Hf2ZrTaSe8 in C2/m, sheet, 1 layer; PET-MAD-S 1.6 (machine-learned potential) (remark: doubtful: it includes the strain energy of another functional's geometry); formation energy per atom: -1.36 eV/atom
MgZnSSe in Pmm2; GGA-PBE; direction-averaged hole mass mh (harmonic mean): 0.445 m_0
Ag2CuSn in P3m1, at 6 GPa; r²SCAN; lattice parameter along the a axis: 3.002 angstrom; c-axis lattice parameter: 26.32 angstrom; mass per unit volume: 9.652 g/cc; mean nearest-neighbour distance: 2.705 angstrom; distance from tin to the closest atom in its first coordination shell: 2.702 angstrom; maximum distance from Sn to its first-shell neighbors: 3.018 angstrom
TaRh2Ir in P4/mmm; GGA-PBEsol; e-ph-limited resistivity at 300 K, minimised over current direction: 7.71 micro-ohm cm; resistivity anisotropy ρ_max/ρ_min: 1.08; electron-phonon resistivity at 77 K in the Ziman approximation: 1.04 micro-ohm cm; temperature coefficient of the phonon-limited resistivity at 300 K: 0.37 % per K; τ_Drude(300 K): 19.9 fs; ħω_p (PBEsol): 5.51 eV